Na3Eu2(BO3)3 (space group Amm2) was studied in DFT (r2SCAN), where its ΔHf equals -2.67 eV/atom.

Within SevenNet-l3i5+D3(BJ) (machine-learned potential), InAl5PAs5 (space group Pmm2) is found to have a ΔHf of -0.41 eV/atom.

Within r2SCAN+rVV10, Cu2Mg5Cd3I18 (space group P321) is found to have a ΔHf of -0.90 eV/atom.

As measured, CaAl4O7 (C2/c) has a formation enthalpy of -4025.8 kJ/mol, or -3.4771 eV/atom (298 K). CaAl4O7 (space group C2/c) was studied in DFT (r2SCAN), where its ΔHf equals -3.33 eV/atom.

Within DFT (r2SCAN), Laves phase CsBi2 (space group Fd-3m) is found to have a ΔHf of -0.35 eV/atom.

Within r2SCAN+rVV10, KSnSe3 (space group P-1) is found to have a ΔHf of -0.75 eV/atom.

AuGa7 (space group Fm-3m) was studied in DFT (PBEsol), where its ΔHf equals -0.01 eV/atom.

RbAgCdS2 (space group P2/c) was studied in PET-OMAD-S (machine-learned potential), where its ΔHf equals -0.66 eV/atom.

Ni3Ir2Zn2 (space group C2/m) was studied in DFT (r2SCAN), where its ΔHf equals -0.09 eV/atom.

MnGe (space group C2/m) was studied in DFT (r2SCAN), where its ΔHf equals -0.10 eV/atom.

In the lab, CaO6Cl2 (phase not stated) shows a formation enthalpy of -757 kJ/mol (single crystal, 298 K). Within r2SCAN+rVV10, CaO6Cl2 (space group C2/c) is found to have a ΔHf of -0.87 eV/atom.

Within DFT (r2SCAN), PdSi2 (space group Fm-3m) is found to have a ΔHf of -0.15 eV/atom.